Computed values

Crystal, Symmetry, System, Functional, κ_L along the c axis at 300 K from the phonon BTE with PBEsol [W m-1 K-1], observed
tetragonal AgCd2GaTe4, "I-42m, No. 121", temperature: 300, PBEsol, 2.77, -
orthorhombic perovskite SrZrO3, "Pnma, No. 62", temperature: 300, PBEsol, 3.40, "thermal conductivity 0.0226 W/(cm K) (ceramic, 298.2 K, 88% dense)"